DFT results

[r²SCAN+U+rVV10] dicobalt titanate (R3m): ΔEf = -2.10 eV atom⁻¹ [experiment: Co2TiO4 (Fd-3m): formation enthalpy = -1447 kJ/mol (298 K)]
[r²SCAN+U fit to orders, mean field] FeBa6O7 (Immm), transition: Néel: T_N^MF (total-energy mapping) = 300 K
[r2SCAN] Ga2AlAs3 (I-4m2), +0.75% uniaxial strain along [100]: harmonic mean of the directional hole effective masses = 0.168 m_0, strain energy per atom = 0.495 meV atom⁻¹, uniaxial stress (+ tensile, − compressive) = 0.896 GPa
[PBEsol with the coupling to phonons] Cu2Tl2Se3 (I4/mmm): Sommerfeld coefficient = 16.18 mJ/(mol K²)